First-principles data

* TaAg3Zn2 (P4/mmm): hybrid DFT (HSE06) cell volume V (Z = 1) 99.11 Å³, volume per atom 16.52 Å³